Cu2SnTe2 in C2/c by HSE -> calculated energy band gap 0.38 eV
(In0.375Sc0.625)2O3 in Ia-3, configurationally random alloy by HSE -> calculated energy band gap 4.65 eV